Computed values

GGA-PBEsol predicts that orthorhombic CNZr4 (Cmmm) has a volume of the conventional unit cell (12 atoms) of 194.4 Å³.
r²SCAN gives cubic K2O6TeTi (Fm-3m) a unit cell volume (40 atoms) of 477.3 Å³.
SevenNet-0 (machine-learned potential) predicts that tetragonal V-Rh compound V2Rh (I4/mmm) has a cell volume (6 atoms) of 82.00 Å³.
GGA-PBEsol gives monoclinic indium aluminum oxide (InAlO3) (C2/m) a unit-cell volume (Z = 4) of 218.4 Å³ and a volume per atom of 10.92 Å³.
GGA-PBE predicts that tetragonal W-Mo compound W4Mo (I4/mmm) has a cell volume V of 160.9 Å³ and a number of formula units Z of 2.
GGA-PBEsol predicts that monoclinic Ge2NbSi2W (C2/m) has a volume of the unit cell (12 atoms) of 175.8 Å³.
r2SCAN+rVV10 gives rhombohedral cesium cerium promethium sulfide (Cs3CePm3S8) (R-3m) a conventional cell volume (hexagonal axes) of 1444 Å³ and a number of formula units Z of 3.
vdW-DF predicts that monoclinic Ge2Sc2Te5 (Cm) has a cell volume (18 atoms) of 571.0 Å³.
GGA-PBE gives orthorhombic CO2 (C222_1) a volume of the conventional unit cell (24 atoms) of 195.4 Å³.
HSEsol gives rhombohedral calcium gallium arsenide (CaGa2As2) (R-3m) a volume of the unit cell (hexagonal axes) of 336.4 Å³, a number of atoms in the cell of 15 and a volume per atom of 22.43 Å³.
MACE-MPA-0 (machine-learned potential) gives rhombohedral Hg2SeTe (R3m) a volume of the conventional unit cell (hexagonal axes, 12 atoms) of 409.3 Å³.
BEEF-vdW predicts that Pb3SSe2 (C2/c) has a conventional cell volume of 716.4 Å³ and a number of atoms in the cell of 24.
r2SCAN+D3(BJ) predicts that Mg2ZnI6 (C2/m) has a volume of the unit cell (Z = 2) of 606.7 Å³ and a volume per atom of 33.70 Å³.
r²SCAN predicts that CuP2 (P21/c) has a unit cell volume (Z = 4) of 191.8 Å³ and a volume per atom of 15.98 Å³.
MS2 gives cubic zirconium silicide (ZrSi) (Fm-3m) a volume of the unit cell (8 atoms) of 156.4 Å³.
r²SCAN predicts that orthorhombic Ba4CaN12W4Y (Cmmm) has a unit cell volume (44 atoms) of 669.2 Å³.
DFT-LDA gives orthorhombic C3Mo3NbSi (Immm) a unit cell volume (16 atoms) of 185.0 Å³ and a volume per atom of 11.56 Å³.
r²SCAN predicts that triclinic hafnium zirconium tin oxide (Hf2ZrSnO8) (P1) has a unit cell volume of 140.0 Å³ and a number of atoms in the cell of 12.
r²SCAN predicts that monoclinic Ge5S2SnTe4 (Cm) has a volume of the conventional unit cell (Z = 2) of 642.8 Å³.
BLYP gives cubic lanthanum tin oxide (La3SnO) (Pm-3m) a cell volume V (Z = 1) of 138.7 Å³ and a volume per atom of 27.73 Å³.
r2SCAN+rVV10 gives ScCoGeC (Pmc21) a unit cell volume (24 atoms) of 338.1 Å³.
revPBE predicts that Y2AlInN4 (Pmm2) has a conventional cell volume of 104.8 Å³ and a number of formula units Z of 1.
HSE predicts that orthorhombic Mg2S4SeZn3 (Imm2) has a unit cell volume of 433.5 Å³ and a number of formula units Z of 2.
GGA-PBE gives tetragonal Li-Sc-Zn compound Li7Sc2Zn3 (P4/mmm) a conventional cell volume of 224.0 Å³ and a number of atoms in the cell of 12.